DFT results

DFT-r2SCAN predicts that a (11-20)-oriented Mn2Co4GaSi surface in R-3m (Mn2Co4GaSi-terminated, with Mn2Co4GaSi beneath) has a work function of 4.77 eV.
DFT-HSE06 gives SrCaMgH6 in P-3m1 (2 + 2 superlattice) (remark: doubtful) a CBM effective mass of 0.44 m_0.
DFT-HSE06 gives TiWSi2O8 in Imm2 a magnetization M of 0.00 μB per atom.
DFT-HSE06 predicts that titanium-site iron in tetragonal perovskite BaTiO3 (remark: By its imaginary polar vibration the perfect crystal would distort at 0 K, and these numbers are for the undistorted form) has a no-phonon line energy for hole trapping by the defect in charge state -2 of 2.45 eV, a Franck-Condon shift dFC for capture of a hole by a center of charge -2 of 0.90 eV, an average vibrational quantum for hole capture by a center of charge -2 of 78 meV, a lower bound on the electron–phonon coupling strength (Huang–Rhys S) for hole capture at defect charge -2 of 11.5, a classical activation energy for non-radiative capture of a hole by the defect with charge -2 of 0.67 eV and a luminescence band maximum for radiative capture of a hole by the defect with charge -2 of 1.55 eV.
r²SCAN+U+rVV10 gives KCuCoBr5 in C2/c a number of 3p electrons per potassium atom in filled states of 6.0, a K 3p-band center vs. VBM (occupied states) of -12.23 eV, a number of 3d electrons per copper atom in filled states of 9.5, a Cu 3d-band center vs. VBM (occupied states) of -2.09 eV, a number of 3d electrons per cobalt atom in filled states of 7.3 and a Co 3d-band center vs. VBM (occupied states) of -3.35 eV.
r²SCAN+rVV10 predicts that WSi2 (001) [I4/mmm] grown on NbP (001) [I41md] has a minimum interfacial distance of 2.52 Å.
r²SCAN, quasi-harmonic to first order gives NaSrCu in P-3m1 a mean linear thermal expansion coefficient at 300 K from r2SCAN of 26.0 ×10⁻⁶ K⁻¹, a mode-averaged Grüneisen parameter at 300 K calculated with the r²SCAN functional of 0.79 and a r2SCAN thermal pressure coefficient at 300 K of 0.91 MPa/K.
r²SCAN+rVV10 gives C2/m Y2Si2O7(110) on R-3m Ba2NF(0001) a work of interfacial separation of 1.18 J/m^2, a minimum interfacial distance of 2.16 Å and an interfacial dipole of 0.27 eV.
DFT-r2SCAN gives Ta5Mo2 in C2/m a R at λ = 450 nm of 51 %, a R at λ = 550 nm of 52 %, a R at λ = 633 nm of 54 % and a R at λ = 650 nm of 54 %.
DFT-r2SCAN predicts that eta-MgZn2 in P63/mmc has a temperature coefficient of resistivity at 300 K of 0.36 % per K, a 77 K resistivity of 2.0 μΩ·cm, a 8 nm wire resistivity at 300 K along the best of three axes of 27 μΩ·cm, a current-weighted MFP at 300 K of 15 nm, a transport relaxation time τtr (Drude model, 300 K) of 14 fs and an electronic thermal conductivity κe at 300 K estimated using the Wiedemann-Franz law of 60 W m-1 K-1.
r²SCAN+rVV10 predicts that cotunnite-type PbBr2 in Pnma has a maximum phonon frequency of 151 cm-1, a maximum longitudinal phonon frequency at the Gamma point of 151 cm-1, a ⟨ωph⟩ of 81 cm-1, a Debye temp. (from avg. phonon frequency) of 156 K, a largest gap in the vibrational density of states (VDOS) of 0 cm-1 and a ZPE of 15.1 meV/atom.
DFT-HSE06 predicts that Al on Hf's site next to Sc on Hf's site in HfO2 in Pca21 has an association energy (> 0 is attractive) for EF at midgap of -0.08 eV and an association energy (> 0 is attractive) for EF at the CBM of -0.08 eV.
r²SCAN + SOC gives KAlTe2 in I4/mcm a valence-band spin splitting Δv of 0.00 meV, a valence-band spin-splitting strength αv of 0.00 eV Å, a spin-splitting energy ΔE (CB) of 0.00 meV and a spin-splitting coefficient α for conduction electrons of 0.00 eV Å.
r²SCAN+rVV10 predicts that Ba2ZrS4 (001) [I4/mmm] grown on ZrS3 (001) [P21/m] has a work of interfacial separation of 0.325 J/m^2, a minimum interfacial distance of 3.44 Å and an interfacial dipole of -0.285 eV.
DFT-r2SCAN gives WRhPd in Imm2 a bulk modulus B of 281 GPa.
BEEF-vdW gives Cr4Mo3 in C2/m an electronic density of states near the Fermi level (within about 0.2 eV) of 0.770 states/eV per atom.
r²SCAN with HSE06 band edges gives Cu on Ni's site in CuNiSbS3 in P212121 (remark: further charges may be stable) an acceptor ionization energy (0/-) of 1.00 eV and a (0/-) CTL below the CBM of 0.42 eV.
r²SCAN, for the best-conducting or the mean polarisation predicts that LaNi4Rh in Cmmm has a lowest plasmon excitation energy (polarization-averaged or polarized along the best-conducting direction) of 8.59 eV.
r²SCAN+rVV10 predicts that CdSnP2 (100) [I-42d] grown on ZnGa2O4 (100) [Fd-3m] has a minimum interfacial distance of 2.10 Å.
DFT-r2SCAN predicts that HfCo6Ge6 in P6/mmm has an elastic constant C11 of 324 GPa, an elastic constant C12 of 93.5 GPa, an elastic constant C13 of 117 GPa, an elastic constant C33 of 446 GPa and an elastic constant C44 of 92.9 GPa.
DFT-r2SCAN predicts that Mg3Rh2CuIn3 in P-62m has a number of 5p electrons per indium atom in filled states of 2.6 and an occupied In 5p band center relative to the Fermi level of -3.28 eV.
r²SCAN+rVV10 predicts that C5H6NO7V3 in P21 has a m*h,b of 23 m_0.
r²SCAN + SOC gives hole carriers in TaAs in I41md (remark: The undoped crystal's own electrons and holes change the coefficient by 10 μV/K or more up to 10²⁰ per cm³ at 300 K, up to 10²⁰ at 600 K and up to 10²¹ at 900 K, and the second set's often at heavier doping and lower temperature too. Those values, of which some even have their sign reversed, hang on the overlap, and on giving electrons and holes the same relaxation time. r2SCAN can close a real gap. HSE06 gives these bands no gap) a thermopower S with 1e+18 carriers/cm³ at 300 K of 6 μV/K, a thermopower S with 1e+19 carriers/cm³ at 300 K of 20 μV/K, a thermopower S with 1e+20 carriers/cm³ at 300 K of 68 μV/K and a thermopower S with 1e+21 carriers/cm³ at 300 K of 31 μV/K.
MS-B86bl gives PtSi2 in Pnnm an electronic density of states near the Fermi level (within about 0.2 eV) of 0.302 states/eV per atom.
DFT-r2SCAN predicts that Y3Sc2Ga3O12 in Ia-3d has an E(VB) − E(VB−1) of 0.00 eV.
r²SCAN+rVV10 predicts that C11H15ClN2O3S in P-1 has an average Bader volume per C atom of 9.3 Å^3, an average Bader volume per H atom of 5.6 Å^3, an average Bader volume per O atom of 17.2 Å^3, an average Bader volume per N atom of 15.7 Å^3, an average Bader volume per S atom of 5.6 Å^3 and an average Bader volume per Cl atom of 30.4 Å^3.
r²SCAN+rVV10 predicts that Mg10MnBi6Te2 in P3m1 has an average volume per atom of 28.5 Å³/atom.
DFT-HSE06 predicts that ScGaZnO4 in R3m (+1.5% biaxial strain in the (0001) plane) has a computed electronic band gap of 4.25 eV.
r²SCAN and HSE06 predicts that Ag3Zr2F14 in P-1 has a static dielectric constant κ of 8.5.
DFT-r2SCAN gives ordered Hg0.25Zn0.5Cd0.25Te in Pm a mh* (harmonic average over directions) of 0.183 m_0, a highest Gamma-point phonon wavenumber of the calculated cell of 176.3 cm-1 and a mixing energy relative to HgZn3Te4 and HgCd3Te4 in the Pmm2 structure of 3.995 meV/atom.
r²SCAN with HSE06 band edges predicts that magnesium-site aluminum in ordered Mg0.75Hg0.25S in Pmn21 (site 2a at 0 0.17 0, in the growth that favours it most) (remark: further charges may be stable) has a defect formation energy E^f for a mid-gap Fermi level of -0.26 eV.
DFT-PBEsol gives Sr2Ag2HfSe5 in C2/m a min. optical phonon freq. at Γ (imag. as negative) of 14.97 cm-1.